Formula & Space group & Theory & Result \\
\hline
As$_2$Te$_3$ & P$\bar{3}$1c, no. 163 & r2SCAN+rVV10 & barrier height for layer gliding 0.67 meV/Å² \\
GaCoLaN & P4/nmm, no. 129 & r²SCAN & absolute value of eQV_zz/h at the cobalt nucleus 17.9 MHz; highest Co NQR frequency 3.84 MHz; principal component of the electric field gradient at the gallium site 0.42 ×10²¹ V/m²; EFG asymmetry (Ga) 0.00; absolute value of eQV_zz/h at the gallium nucleus 1.75 MHz; highest Ga NQR frequency 0.873 MHz \\